Calculated properties

| Crystal | Space group | Case | Functional | Result |
|---|---|---|---|---|
| Ge2TeSe | R3m | Se on Te's site, in the growth that favours it most | r2SCAN+rVV10 with HSE06 band edges | formation energy for E$_F$ in the middle of the band gap 0.07 eV |
| Mg2Ga2Se5 | P-3m1 | electrons | HSE06 + SOC | Seebeck coefficient (1e+18 cm⁻³ doping, 300 K) -261 μV/K; Seebeck coefficient (1e+19 cm⁻³ doping, 300 K) -100 μV/K; Seebeck coefficient (1e+20 cm⁻³ doping, 300 K) -25 μV/K |